BaGeTeO6 (space group P-6c2), electrons; HSE06 + spin-orbit coupling; (PF/τ)_max (300 K) 2.8 ×10¹⁰ W/(m K² s); (PF/τ)_max (600 K) 8.3 ×10¹⁰ W/(m K² s); (PF/τ)_max (900 K) 14 ×10¹⁰ W/(m K² s)
trigonal MnI2 (space group #164); r²SCAN+U+rVV10; average on-site IFC (Mn) 58 N/m; average on-site IFC (I) 58 N/m
monoclinic Ti6C5 (space group #12); r2SCAN; elastic modulus c46 10.4 GPa
rhombohedral Pd4SrO8 (space group #166); r2SCAN; hole effective mass in the ab plane 2.7 m₀
monoclinic NaK2BP2 (space group #12); r²SCAN+rVV10; average phonon frequency of the K atoms 104 cm^-1; average phonon frequency of the Na atoms 159 cm^-1; average phonon frequency of the B atoms 565 cm^-1; average phonon frequency of the P atoms 223 cm^-1
rhombohedral TaSc2RbO6 (space group #148); PBE0; net spin moment 0.00 μB per atom
monoclinic Zn2P2S6 (space group #12), F at the S position, Wyckoff site 8j, x = 0.25, y = 0.33, z = 0.25, optimal growth conditions for forming the defect; r²SCAN+rVV10 with HSE06 band edges; formation energy at the VBM for charge state +1 -0.32 eV; formation energy at the VBM for charge state -1 2.48 eV
orthorhombic Rh8Sr3B6 (space group #69); r²SCAN + spin-orbit coupling (remark: The undoped crystal's own electrons and holes change the coefficient by 10 μV/K or more up to 10²¹ per cm³ at 300 K, up to 10²¹ at 600 K and up to 10²¹ at 900 K, and the second set's often at heavier doping and lower temperature too. Those values, of which some even have their sign reversed, hang on the overlap, and on giving electrons and holes the same relaxation time. r2SCAN can close a real gap. HSE06 gives these bands no gap); σ/τ (undoped, 300 K) 210 ×10¹⁸ per Ω m s; σ/τ (undoped, 600 K) 200 ×10¹⁸ per Ω m s; σ/τ (undoped, 900 K) 200 ×10¹⁸ per Ω m s
trigonal GdCa2O3 (space group #164); PBEsol (remark: not the ground state); compression modulus 126 GPa
trigonal AlInF6 (space group #163); r2SCAN; Fröhlich coupling constant α for electrons 3.48; polaron binding energy for electrons 214 meV; e⁻ polaron eff. mass 1.3 m₀; hole–LO-phonon Fröhlich coupling αh 9.32; average ħω_LO 58 meV
hexagonal TiCsAt3 (space group #194); r²SCAN+rVV10 shifted to the HSE06 gap; ordinary refractive index at 589 nm 2.15; refractive index along the c axis at 589 nm 2.21
eta-Mn3N2 (space group #139); PBEsol; a-axis resistivity at 300 K 46 μΩ-cm; resistivity ρc at T = 300 K 220 μΩ-cm
tetragonal LaBa4O5 (space group #79); r2SCAN; net spin moment 0.00 μB per atom
tetragonal Sr2Ba2P2O (space group #139), (100) surface, film 12.1 angstroms in thickness; r²SCAN+D4; E_surf 0.91 J/m2
monoclinic ZrI4 (space group #15); r²SCAN+rVV10; elastic modulus c11 18.5 GPa; elastic modulus c12 6.8 GPa; elastic modulus c13 10.4 GPa; elastic modulus c22 18.1 GPa; elastic modulus c23 9.7 GPa; elastic modulus c33 18.8 GPa
tetragonal Ni9NbSi2 (space group #123); r2SCAN; CIE 1976 lightness 83; a* coordinate in CIELAB color space 0.00; yellowness (b*) 3; colour coordinate C* (CIELAB) 3